Calculated properties

| Formula | Space group | Functional | ΔE$_{hull}$ [meV per atom] | Cohesive energy [eV/atom] | Electronic DOS g(E$_F$) [per eV per atom] | γ$_{band}$ [mJ/(mol K²)] | Crystallographic density D$_x$ [g/cm³] | SOC-corrected formation energy [eV/atom] |
|---|---|---|---|---|---|---|---|---|
| Cu$_5$Te$_2$Se$_2$ | C2/m | r2SCAN | 68 | 3.31 | 0.64 | 13.59 | 6.64 | -0.078 |